Calculated properties

Crystal, Space group, Case, Functional, Remark, E_f [eV per atom]
C12H16Br2O2, "P-1, no. 2", -, r2SCAN+rVV10, -, -0.20
Ca1 O6 Ru1 V1, "P-31c, no. 163", -, r²SCAN, -, -2.18
Ba1 F8 Li2 Np1, "C2, no. 5", -, r2SCAN+U, -, -3.77
Ir2 Ni1 Si2 Y1, "Imma, no. 74", -, r²SCAN, -, -0.97
CoAsTe, P213, -, r2SCAN+rVV10, -, -0.23
Ge1 Mg2 Sn1 Sr1, "I4mm, no. 107", 3:3 superlattice, PET-OMat-S (machine-learned potential), -, -0.44
Nb1 Te2, "P63/mmc, no. 194", -, SevenNet-l3i5 (machine-learned potential), doubtful: it includes the strain energy of another functional's geometry, -0.44
B1 Pr1 Pt4, "P6/mmm, no. 191", -, r²SCAN, -, -0.85